tetragonal Sc₃Ru₂Zn (P4/mmm, #123) | r2SCAN meta-GGA (remark: metallic, and in good metals electrons carry most of the heat) | electronic heat conductivity λe at 300 K by the Wiedemann–Franz–Lorenz law: 64 W/m·K | bulk/shear modulus ratio: 2.22 | longitudinal sound velocity: 5.34 km/s | sound velocity vT (shear mode): 2.83 km/s | average sound speed v_avg: 3.16 km/s | Debye temperature θD: 366 K | κ_min: 0.92 W/m·K
cubic MgHf₃N₄ (Pm-3m, #221) | r2SCAN meta-GGA (remark: metallic, and in good metals electrons carry most of the heat) | electronic heat conductivity λe at 300 K by the Wiedemann–Franz–Lorenz law: 45 W/m·K | bulk/shear modulus ratio: 1.36 | longitudinal sound velocity: 6.74 km/s | sound velocity vT (shear mode): 4.11 km/s | average sound speed v_avg: 4.53 km/s | Debye temperature θD: 602 K | κ_min: 1.7 W/m·K
hexagonal Zr₃Ni₂IrZn₃ (P-62m, #189) | r2SCAN meta-GGA (remark: metallic, and in good metals electrons carry most of the heat) | electronic heat conductivity λe at 300 K by the Wiedemann–Franz–Lorenz law: 13 W/m·K | bulk/shear modulus ratio: 2.94 | longitudinal sound velocity: 4.91 km/s | sound velocity vT (shear mode): 2.37 km/s | average sound speed v_avg: 2.67 km/s | Debye temperature θD: 316 K | κ_min: 0.85 W/m·K
tetragonal CaRu₂Ge₂ (I4/mmm, #139) | r2SCAN meta-GGA (remark: metallic, and in good metals electrons carry most of the heat) | electronic heat conductivity λe at 300 K by the Wiedemann–Franz–Lorenz law: 28 W/m·K | bulk/shear modulus ratio: 2.01 | longitudinal sound velocity: 5.13 km/s | sound velocity vT (shear mode): 2.80 km/s | average sound speed v_avg: 3.13 km/s | Debye temperature θD: 355 K | κ_min: 0.87 W/m·K
Co2Si-type Ni₂Ge, 300 K | r2SCAN meta-GGA (remark: metallic, and in good metals electrons carry most of the heat; the lattice part leaves out scattering by electrons, so may be too high) | electronic heat conductivity λe at 300 K by the Wiedemann–Franz–Lorenz law: 33 W/m·K | lattice thermal conductivity along the a axis: 2.1 W/m·K | κL,b: 2.8 W/m·K | LTC along the c-axis: 2.6 W/m·K
tetragonal LaRuGe₃ (I4mm, #107) | r2SCAN meta-GGA (remark: metallic, and in good metals electrons carry most of the heat) | electronic heat conductivity λe at 300 K by the Wiedemann–Franz–Lorenz law: 27 W/m·K | bulk/shear modulus ratio: 2.00 | longitudinal sound velocity: 4.79 km/s | sound velocity vT (shear mode): 2.62 km/s | average sound speed v_avg: 2.93 km/s | Debye temperature θD: 321 K | κ_min: 0.76 W/m·K
La3YO (Pm-3m) | r2SCAN+rVV10 (remark: metallic, and in good metals electrons carry most of the heat) | electronic thermal conductivity at 300 K from the Wiedemann–Franz law (r2SCAN): 20 W/m·K | bulk/shear modulus ratio: 1.83 | longitudinal sound velocity: 3.88 km/s | sound velocity vT (shear mode): 2.18 km/s | average sound speed v_avg: 2.43 km/s | Debye temperature θD: 240 K | κ_min: 0.50 W/m·K
CrB-type YSi (Cmcm), at 300 K | r2SCAN meta-GGA (remark: metallic, and in good metals electrons carry most of the heat; the lattice part leaves out scattering by electrons, so may be too high) | electronic heat conductivity λe at 300 K by the Wiedemann–Franz–Lorenz law: 31 W/m·K | phononic part of the thermal conductivity: 20 W/m·K | isotopically pure lattice thermal conductivity: 20 W/m·K | lattice thermal conductivity κL for 100 nm grains: 9.7 W/m·K | lattice heat diffusivity: 11 mm²/s | volumetric specific heat at constant volume: 1.74 MJ/(m³ K) | anharmonic phonon line width in % of frequency (heat-capacity-weighted average): 0.59
orthorhombic Sc₅As₄S (Immm, #71) | r2SCAN meta-GGA (remark: metallic, and in good metals electrons carry most of the heat) | electronic heat conductivity λe at 300 K by the Wiedemann–Franz–Lorenz law: 41 W/m·K | bulk/shear modulus ratio: 1.44 | longitudinal sound velocity: 6.25 km/s | sound velocity vT (shear mode): 3.75 km/s | average sound speed v_avg: 4.15 km/s | Debye temperature θD: 456 K | κ_min: 1.0 W/m·K
hexagonal LaPd₂Al₃ (P6/mmm, #191) | r2SCAN meta-GGA (remark: metallic, and in good metals electrons carry most of the heat) | electronic heat conductivity λe at 300 K by the Wiedemann–Franz–Lorenz law: 47 W/m·K | bulk/shear modulus ratio: 1.99 | longitudinal sound velocity: 5.41 km/s | sound velocity vT (shear mode): 2.97 km/s | average sound speed v_avg: 3.31 km/s | Debye temperature θD: 372 K | κ_min: 0.90 W/m·K
tetragonal Sn₃Ge (P-4m2, #115) | r2SCAN meta-GGA (remark: metallic, and in good metals electrons carry most of the heat) | electronic thermal conductivity at 300 K from the Wiedemann–Franz law (PBEsol+SOC): 32 W/m·K | bulk/shear modulus ratio: 1.63 | longitudinal sound velocity: 3.95 km/s | sound velocity vT (shear mode): 2.29 km/s | average sound speed v_avg: 2.55 km/s | Debye temperature θD: 239 K | κ_min: 0.47 W/m·K
hexagonal Mo₄ZnAlC₂ (P-6m2, #187) | r2SCAN meta-GGA (remark: metallic, and in good metals electrons carry most of the heat) | electronic heat conductivity λe at 300 K by the Wiedemann–Franz–Lorenz law: 39 W/m·K | bulk/shear modulus ratio: 1.68 | longitudinal sound velocity: 6.77 km/s | sound velocity vT (shear mode): 3.90 km/s | average sound speed v_avg: 4.33 km/s | Debye temperature θD: 545 K | κ_min: 1.4 W/m·K